Simulation summary

compound	symmetry	functional	result
Ba₂GaBi₅	No. 107	r²SCAN+rVV10	shear modulus G 10.0 GPa; Young's modulus 25.8 GPa; Poisson's ratio 0.30; theoretical density 8.23 g/cm3
beta-Mn₃Al₉Si	-	DFT-r2SCAN	shear modulus G 80.7 GPa; Young's modulus 197 GPa; Poisson's ratio 0.22; theoretical density 3.90 g/cm3; K 116 GPa; universal elastic anisotropy index 0.03